When Y on Hf's site next to interstitial Li in monoclinic HfO2 (P21/c) is calculated with PBE0 (remark: some electrons of Y_Hf–Li_i(-2) may be the host's own), the transition level ε(0/2-) measured from the VBM is 6.01 eV. When Zn on Ta's site in Zn2TaN3 (Cmc21) is calculated with hybrid DFT (HSE06), the transition level ε(3+/2+) measured from the VBM is 0.56 eV, the transition level ε(3+/2+) measured down from the CBM is 2.94 eV, the transition level ε(2-/3-) measured from the VBM is 2.21 eV and the transition level ε(2-/3-) measured down from the CBM is 1.29 eV. When a Zn-site vacancy (VZn) in trigonal SrZn2Sb2 (No. 164) is calculated with r2SCAN+rVV10 with HSE06 band edges, the transition level ε(0/1-) measured from the VBM is 0.01 eV, the transition level ε(0/1-) measured down from the CBM is 0.36 eV, the transition level ε(1-/2-) measured from the VBM is 0.05 eV and the transition level ε(1-/2-) measured down from the CBM is 0.33 eV. When N on O's site in SrWO4 (P4/nbm) is calculated with hybrid DFT (HSE06) (remark: further charges may be stable), the transition level ε(0/1-) measured from the VBM is 2.48 eV and the transition level ε(0/1-) measured down from the CBM is 2.86 eV. When the Al-Al pair (AlSi–AlSi) in Si (elemental silicon) is calculated with hybrid DFT (HSE06), the transition level ε(0/1-) measured from the VBM is 0.46 eV, the transition level ε(0/1-) measured down from the CBM is 0.68 eV, the transition level ε(1-/2-) measured from the VBM is 1.04 eV and the transition level ε(1-/2-) measured down from the CBM is 0.10 eV. We ran r2SCAN+rVV10 with HSE06 band edges on a Ba-on-K substitution (BaK) in orthorhombic K2GeAs2 (No. 72) and found that its transition level ε(1+/0) measured from the VBM is 1.41 eV and its transition level ε(1+/0) measured down from the CBM is 0.16 eV. When the Mg-Mg pair (MgGa–MgGa) in beta-gallium sesquioxide (No. 12) is calculated with hybrid DFT (HSE06), the transition level ε(1+/0) measured from the VBM is 0.47 eV, the transition level ε(1+/0) measured down from the CBM is 3.71 eV, the transition level ε(0/1-) measured from the VBM is 0.89 eV, the transition level ε(0/1-) measured down from the CBM is 3.30 eV, the transition level ε(1-/2-) measured from the VBM is 1.14 eV and the transition level ε(1-/2-) measured down from the CBM is 3.05 eV. We ran r2SCAN+rVV10 with HSE06 band edges on As vacancy in GeAsSe (Pnna) and found that its transition level ε(1-/2-) measured from the VBM is 2.01 eV, its transition level ε(1-/2-) measured down from the CBM is 0.25 eV, its transition level ε(2-/3-) measured from the VBM is 2.11 eV and its transition level ε(2-/3-) measured down from the CBM is 0.16 eV. When Li on Nb's site in ilmenite-type LiNbO3 (R-3) is calculated with r2SCAN with HSE06 band edges (remark: further charges may be stable), the transition level ε(1+/0) measured from the VBM is 2.10 eV, the transition level ε(1+/0) measured down from the CBM is 3.39 eV, the transition level ε(0/4-) measured from the VBM is 2.22 eV and the transition level ε(0/4-) measured down from the CBM is 3.28 eV. We ran hybrid DFT (HSE06) on K on Ba's site in BaMg2Sb2 (P-3m1) and found that its transition level ε(0/1-) measured from the VBM is 0.03 eV and its transition level ε(0/1-) measured down from the CBM is 1.33 eV. We ran r2SCAN with HSE06 band edges on a Mg-site vacancy (VMg) in orthorhombic Mg2AsN3 (No. 36) (remark: further charges may be stable) and found that its transition level ε(0/1-) measured from the VBM is 1.76 eV, its transition level ε(0/1-) measured down from the CBM is 2.34 eV, its transition level ε(1-/2-) measured from the VBM is 1.86 eV and its transition level ε(1-/2-) measured down from the CBM is 2.24 eV. We ran hybrid DFT (HSE06) on a Pb-on-Bi substitution (PbBi) in orthorhombic La4Bi2S9 (No. 62) (site 4c at 0.43 0.25 0.44) and found that its transition level ε(1+/1-) measured from the VBM is 0.37 eV and its transition level ε(1+/1-) measured down from the CBM is 1.33 eV. When an O-on-N substitution (ON) in trigonal Hf2N2S (No. 164) is calculated with hybrid DFT (HSE06), the transition level ε(1+/0) measured from the VBM is 1.75 eV and the transition level ε(1+/0) measured down from the CBM is 0.01 eV. When a W-on-Ta substitution (WTa) in M-type lutetium orthotantalate (No. 15) is calculated with DD-RSH-CAM, the transition level ε(1+/0) measured from the VBM is 4.17 eV, the transition level ε(1+/0) measured down from the CBM is 2.76 eV, the transition level ε(0/1-) measured from the VBM is 5.03 eV and the transition level ε(0/1-) measured down from the CBM is 1.90 eV. We ran hybrid DFT (HSE06) on the Sr-F pair (Sr(Zr)–F(i)) in m-zirconium(IV) oxide (remark: Sr_Zr–F_i(0) can rearrange into a lower defect; the host may rearrange around Sr_Zr–F_i(0); Sr_Zr–F_i(-1) can rearrange into a lower defect; the host may rearrange around Sr_Zr–F_i(-1); Sr_Zr–F_i can rearrange into a lower defect) and found that its transition level ε(0/1-) measured from the VBM is 0.69 eV and its transition level ε(0/1-) measured down from the CBM is 4.52 eV. When a Se-site vacancy (VSe) in orthorhombic Cd3SeS2 (No. 43) is calculated with hybrid DFT (HSE06) (remark: further charges may be stable), the transition level ε(2+/0) measured from the VBM is 1.27 eV and the transition level ε(2+/0) measured down from the CBM is 0.62 eV. We ran r2SCAN with HSE06 band edges on a Si-on-Ga substitution (SiGa) in rhombohedral CdGa4As4Se (No. 160) (site 3a at 0 0 0.4) and found that its transition level ε(1+/0) measured from the VBM is 1.11 eV and its transition level ε(1+/0) measured down from the CBM is 0.00 eV. We ran r2SCAN with HSE06 band edges on As on P's site in Sr3P14 (P21/c) (site 4e at 0.43 0.55 0.82) (remark: further charges may be stable) and found that its transition level ε(2+/0) measured from the VBM is 0.21 eV and its transition level ε(2+/0) measured down from the CBM is 2.33 eV. When Cd vacancy in CdZnSe2 (R3m) is calculated with hybrid DFT (HSE06) (remark: further charges may be stable), the transition level ε(2+/0) measured from the VBM is 0.29 eV, the transition level ε(2+/0) measured down from the CBM is 1.43 eV, the transition level ε(0/1-) measured from the VBM is 0.51 eV, the transition level ε(0/1-) measured down from the CBM is 1.21 eV, the transition level ε(1-/2-) measured from the VBM is 0.76 eV and the transition level ε(1-/2-) measured down from the CBM is 0.97 eV. When a Cl-on-O substitution (ClO) in monoclinic HfGe2O6 (No. 15) (site 8f at 0.13 0.49 0.95) is calculated with hybrid DFT (HSE06), the transition level ε(1+/1-) measured from the VBM is 4.15 eV and the transition level ε(1+/1-) measured down from the CBM is 1.81 eV. We ran r2SCAN with HSE06 band edges on a Zr-on-Zn antisite (ZrZn) in monoclinic ZnZrNb2O8 (No. 3) (remark: further charges may be stable) and found that its transition level ε(2+/1+) measured from the VBM is 4.02 eV and its transition level ε(2+/1+) measured down from the CBM is 0.84 eV. We ran r2SCAN+rVV10 with HSE06 band edges on a F-on-Te substitution (FTe) in tetragonal MgCd2ZnTe4 (No. 82) and found that its transition level ε(1+/1-) measured from the VBM is 1.30 eV and its transition level ε(1+/1-) measured down from the CBM is 0.84 eV. When a B-on-Si substitution (BSi) in cubic TiFeRuSi (No. 216) is calculated with r2SCAN with HSE06 band edges, the transition level ε(0/1-) measured from the VBM is 0.00 eV and the transition level ε(0/1-) measured down from the CBM is 1.37 eV. We ran r2SCAN+rVV10 with HSE06 band edges on Zn on Si's site in stannite Cu2ZnSiTe4 (I-42m) (remark: further charges may be stable) and found that its transition level ε(0/1-) measured from the VBM is 0.14 eV, its transition level ε(0/1-) measured down from the CBM is 0.90 eV, its transition level ε(1-/2-) measured from the VBM is 0.33 eV and its transition level ε(1-/2-) measured down from the CBM is 0.70 eV. When interstitial Al in amorphous AlN (mean over sites) is calculated with hybrid DFT (HSE06) (remark: this method failed its lab check in oxides; a learned potential made the glass; the carrier often lies away from the defect), the transition level ε(3+/1+) measured from the VBM is 2.06 eV and the transition level ε(3+/1+) measured down from the CBM is 1.46 eV. We ran DD-RSH-CAM on a N-site vacancy (VN) in orthorhombic Ti3O3N2 (No. 63) and found that its transition level ε(3+/1+) measured from the VBM is 2.31 eV and its transition level ε(3+/1+) measured down from the CBM is 0.93 eV. We ran r2SCAN+rVV10 with HSE06 band edges on a Zn-on-Ga substitution (ZnGa) in monoclinic GaPoBr (No. 14) (remark: further charges may be stable) and found that its transition level ε(0/1-) measured from the VBM is 0.71 eV and its transition level ε(0/1-) measured down from the CBM is 1.49 eV. We ran DD-RSH-CAM on interstitial H (H(i)) in pseudobrookite-type magnesium dititanate (remark: further charges may be stable) and found that its transition level ε(1+/0) measured from the VBM is 4.21 eV. We ran r2SCAN with HSE06 band edges on N on Te's site in Y2O2Te (I4/mmm) and found that its transition level ε(1+/0) measured from the VBM is 1.34 eV and its transition level ε(1+/0) measured down from the CBM is 0.31 eV. When interstitial H in Ti3Sn7O20 (Cmmm) is calculated with hybrid DFT (HSE06) (remark: further charges may be stable), the transition level ε(1+/0) measured from the VBM is 3.20 eV and the transition level ε(1+/0) measured down from the CBM is 0.50 eV. We ran hybrid DFT (HSE06) on an O-site vacancy (VO) in orthorhombic Ba(OH)Br (barium hydroxide bromide) (No. 62) (remark: further charges may be stable) and found that its transition level ε(2+/0) measured from the VBM is 2.27 eV and its transition level ε(2+/0) measured down from the CBM is 3.48 eV. We ran r2SCAN with HSE06 band edges on an Al-on-Si substitution (AlSi) in trigonal Mg2SiO4 (dimagnesium silicate) (No. 164) (remark: further charges may be stable) and found that its transition level ε(0/1-) measured from the VBM is 2.08 eV and its transition level ε(0/1-) measured down from the CBM is 4.59 eV.